Simulation summary

We ran DFT-r2SCAN on the (221) Zr2NbAl surface [Cmcm, orthorhombic] and found that its work function Φ is 4.05 eV.
When the (110) Nb5Mo4Al surface [P4/mmm, tetragonal] (d_slab = 9.1 Å) is calculated with DFT-HSE06, the work function Φ is 4.66 eV.
When the (101) AuAl surface [I4/mcm, tetragonal] (d_slab = 10.5 Å) is calculated with r2SCAN+SOC, the work function Φ is 4.22 eV.
When the (001) surface of RhBiSe [P213] (6.3 Å film) is calculated with MS1, the work function Φ is 4.35 eV.
We ran DFT-r2SCAN on the (170) Sc3Ir2Ge3 surface [Cmcm, orthorhombic] and found that its work function Φ is 3.73 eV.
When the (11-22) Ti5CuGa3 surface [P63/mcm, hexagonal] is calculated with DFT-r2SCAN, the work function Φ is 4.14 eV.
We ran DFT-PBEsol on the (0001) surface of Ta2Nb5 [R-3m] (6.6 Å film) and found that its work function Φ is 3.81 eV.
When the (111) A15 Nb3Ir surface is calculated with DFT-r2SCAN, the work function Φ is 3.81 eV.
We ran HSE06+D3(BJ) on a 2D sheet of HfSTe [Pm, monoclinic] (2-layer stack) and found that its work function Φ is 5.00 eV.
We ran DFT-PBEsol on the (10-10) Mn2Ge surface [P63/mmc, hexagonal] (d_slab = 14.2 Å) and found that its work function Φ is 4.38 eV.
When the (010) Y3SiTe2 surface [Immm, orthorhombic] (Y3SiTe2-terminated, with Y3SiTe2 beneath) is calculated with r2SCAN+rVV10, the work function Φ is 3.18 eV.
When the (0001) Zr5Ga2C3 surface [R-3m, rhombohedral] (Zr-terminated, with C beneath) is calculated with DFT-r2SCAN, the work function Φ is 4.54 eV.
We ran DFT-HSE06 on the (11-20) surface of PdNiIn2Bi [P3m1] (4.5 Å film) and found that its work function Φ is 4.31 eV.
We ran DFT-r2SCAN on the (114) Ba3Ag4Sn4 surface [Immm, orthorhombic] and found that its work function Φ is 3.48 eV.
We ran DFT-r2SCAN on the (001) ErPt2Si2 surface [I4/mmm, tetragonal] (Si-terminated, with 2 Pt beneath) and found that its work function Φ is 4.59 eV.
When the (01-12) surface of Ti4ON [P-3m1] is calculated with DFT-r2SCAN, the work function Φ is 3.86 eV.
We ran DFT-HSE06 on the (110) surface of Ag2Cu3 [P4/nmm] (8.1 Å film) (remark: doubtful) and found that its work function Φ is 4.36 eV.
When the (100) surface of LaRuNiAs2 [P4/nmm] (8.5 Å film) is calculated with DFT-PBEsol, the work function Φ is 4.05 eV.
When the (100) surface of Ti5In2Bi [I4/mmm] (10.4 Å film) is calculated with r2SCAN+rVV10, the work function Φ is 4.14 eV.
We ran DFT (LDA) on the (110) IrRhAl2 surface [Fm-3m, cubic] (d_slab = 10.5 Å) and found that its work function Φ is 5.23 eV.
When the (001) FeNi2Ge3 surface [Pnma, orthorhombic] is calculated with DFT-r2SCAN, the work function Φ is 4.58 eV.
When the (10-10) SrAu2In surface [P63/mmc, hexagonal] (d_slab = 8.3 Å) is calculated with r2SCAN+SOC, the work function Φ is 3.39 eV.
When the (100) ZrFeSi surface [Pnma, orthorhombic] (Zr-terminated, with Fe beneath) is calculated with DFT-r2SCAN, the work function Φ is 2.88 eV.
We ran DFT-r2SCAN on the (112) La2PdGa7 surface [P4mm, tetragonal] (terminated by 2 Ga, with La2Ga4 beneath) and found that its work function Φ is 4.06 eV.